{"compound": "bilayer with GeS on top of ZrSeS", "method": "r2SCAN+rVV10", "binding energy [meV/Å²]": 16.3, "spacing [Å]": 3.21, "interface dipole [eV]": -0.137}
{"compound": "MoS2 on MoTe2", "method": "r2SCAN+rVV10", "binding energy [meV/Å²]": 17.51, "spacing [Å]": 3.63, "interface dipole [eV]": 0.105}
{"compound": "bilayer with PtS₂ on top of ZrS₂", "method": "r2SCAN+rVV10", "binding energy [meV/Å²]": 14.2, "spacing [Å]": 3.30, "interface dipole [eV]": -0.0418}
{"compound": "bilayer with HfSe₂ on top of Mo₀.₅W₀.₅Te₂", "method": "r2SCAN+rVV10", "binding energy [meV/Å²]": 15.5, "spacing [Å]": 3.66, "interface dipole [eV]": 0.131}
{"compound": "bilayer with YOBr on top of BiTeI", "method": "r2SCAN+rVV10", "binding energy [meV/Å²]": 9.92, "spacing [Å]": 3.66, "interface dipole [eV]": -0.0358}